DFT results

Cr2SeSBr2 [#25] | r2SCAN+rVV10 | density 4.53 g/cm^3 | energy above the lowest-energy combination of other phases 18 meV per atom | crystal binding energy relative to isolated atoms 3.70 eV atom⁻¹